Compound	Symmetry	Functional	Result
Cs2TiI6	Fm-3m	PET-OMAD-S (machine-learned potential)	unit-cell volume (Z = 4) 1447 Å³
Ti₂Pt₃Ag	P4/mmm, #123	r2SCAN	unit-cell volume 94.98 Å³; number of atoms in the cell 6
In₂AlGaNAs₃	R3m, #160	MACE-MPA-0 (machine-learned potential)	unit-cell volume (hexagonal axes) 549.0 Å³; number of formula units Z 3
Ag₁₄GaSn	Amm2, #38	r2SCAN	unit-cell volume 564.5 Å³; number of atoms in the cell 32
Ca₃PtN	Pnma, #62	r2SCAN	unit-cell volume 424.4 Å³; number of formula units Z 4
Sr2RuGeO6	I4/m	MACE-MPA-0 (machine-learned potential)	unit-cell volume (20 atoms) 242.2 Å³
BaMgHfSe₄	P4/nbm, #125	PBEsol	unit-cell volume 433.2 Å³; number of formula units Z 2
KSrNb2O6F	Ima2	r2SCAN	unit-cell volume (44 atoms) 613.8 Å³
MgZn4S3Te2	R3m	MACE-MPA-0 (machine-learned potential)	unit-cell volume (hexagonal axes) 738.2 Å³; number of atoms in the cell 30
CsCl-type CsAu	-	RPBE	unit-cell volume 98.44 Å³; number of atoms in the cell 2
K2YSbTe4	P2/m	r²SCAN+rVV10	unit-cell volume 280.7 Å³; number of formula units Z 1; volume per atom 35.09 Å³
NbPCl10	P-1	r²SCAN+rVV10	unit-cell volume (Z = 2) 617.3 Å³; volume per atom 25.72 Å³
AgVO₂(IO₃)₂	Pccn, #56	PBE0	unit-cell volume (192 atoms) 2809 Å³
ZrSe₂	P2₁/c, #14	PBE+D3(BJ)	unit-cell volume (Z = 4) 269.9 Å³
VNb₅N₆	R32, #155	r2SCAN	unit-cell volume (hexagonal axes) 378.2 Å³; number of formula units Z 3
Na₃In₃SeS₅	P31m, #157	PBEsol	unit-cell volume (Z = 1) 256.7 Å³
Bi₂Sb₂Se₃STe₂	Pm, #6	PBE+D3(BJ)	unit-cell volume 284.9 Å³; number of atoms in the cell 10
Mg₂GeO₄	Fd3̄m, #227	r²SCAN+rVV10	unit-cell volume (Z = 8) 557.2 Å³; volume per atom 9.950 Å³
Pr₄Y₁₁S₂₂	C2/m, #12	r2SCAN	unit-cell volume (Z = 2) 1785 Å³
Na2S	P63/mmc	r2SCAN	unit-cell volume (6 atoms) 120.5 Å³
KAg₃ZrSe₃S	R3m, #160	LAK	unit-cell volume (hexagonal axes, 27 atoms) 833.8 Å³; volume per atom 30.88 Å³
Ga6P4SbAs	Pm	PBEsol	unit-cell volume 261.1 Å³; number of atoms in the cell 12
ZrTa₂Ge₃	Pbam, #55	r2SCAN	unit-cell volume 852.5 Å³; number of formula units Z 8
ZrNbN₂	P3m1, #156	PBE	unit-cell volume (Z = 3) 137.1 Å³
MgCd₃Se₄	P3m1, #156	optB86b-vdW	unit-cell volume 227.3 Å³; number of formula units Z 1
InGa₄AlAs₆	P3m1, #156	r2SCAN	unit-cell volume 284.3 Å³; number of formula units Z 1; volume per atom 23.69 Å³
Ag2TiO3	P-1	r²SCAN+U	unit-cell volume (24 atoms) 322.1 Å³
ZrTiTe₄	P2/m, #10	BEEF-vdW	unit-cell volume 181.2 Å³; number of atoms in the cell 6
Cs₃GeTe₃	C2/m, #12	PBE	unit-cell volume (28 atoms) 1363 Å³
VSb₃N₅	Cm, #8	MACE-MPA-0 (machine-learned potential)	unit-cell volume 291.3 Å³; number of atoms in the cell 18
Al₆N₅P	Cm, #8	MACE-MPA-0 (machine-learned potential)	unit-cell volume 290.0 Å³; number of formula units Z 2; volume per atom 12.08 Å³
Nb4Ru	Fmmm	r2SCAN	unit-cell volume 342.1 Å³; number of formula units Z 4